Calculated properties

With r2SCAN, we obtain for BeGdKS$_{3}$ [Cmcm, no. 63] an enthalpy of formation of -1.8 eV/atom.